crystal, space group, system, functional, remark, result, experiment
CsPbF3, R3c, -, r2SCAN, -, calculated non-polar reference's band gap 3.26 eV, -
ZnTe, -, N_Te–P_Te pair, HSE06, the host may rearrange around N_Te–P_Te(+2), binding energy (positive if they attract) (Fermi level at the valence band's top) 1.04 eV, -
NaInO2, R-3m, 600 K, r2SCAN, -, lattice thermal conductivity within one 100 nm grain (a) 5.2 W/(m K); lattice thermal conductivity within one 100 nm grain (b) 5.2 W/(m K); lattice thermal conductivity within one 100 nm grain (c) 1.9 W/(m K), -
K2C2O4·H2O, C2/c, electrons, r2SCAN + spin-orbit coupling, "The electrons are so heavy that they may hop rather than move in bands, which the calculation assumes", highest power factor over relaxation time (300 K) 9.8 ×10¹⁰ W/(m K² s); highest power factor over relaxation time (900 K) 8.6 ×10¹⁰ W/(m K² s), -
Ba3BAsS7, Pnma, -, r2SCAN+rVV10, -, "electrons per atom (filled shells, Ba 5p) 6.0; band centre from the valence band top (filled shells, Ba 5p) -12.11 eV; electrons per atom (filled shells, B 2p) 2.3; electrons per atom (filled shells, As 4s) 1.4; band centre from the valence band top (filled shells, As 4s) -13.26 eV; electrons per atom (filled shells, As 4p) 2.8", -
Ba2MgAl3Ge4, P-4m2, "neutral V_Ge defect (site 3 of 3), 30 atoms per supercell", r2SCAN, -, density of states within about 0.4 eV of the Fermi level 0.301 states/eV per atom, -
LaCo5, Imma, -, r2SCAN, -, magnetisation 1.02 T; spin polarisation at Fermi level -64 %, "LaCo5 (CaCu5 type, P6/mmm): saturation magnetisation = 0.909 T"
HfMoTc, Cmcm, -, r2SCAN+rVV10, -, ratio of the second-greatest to the greatest of the three principal plasma energies 0.88; share of sunlight that a flat surface absorbs 41 %; transmittance of daylight through a film 10 nm thick 12 %; plasmonic quality −ε1/ε2 at 633 nm 0.00; reflectance at 633 nm 56 %; contrast of the reflectance between polarisations at 633 nm 3 points, -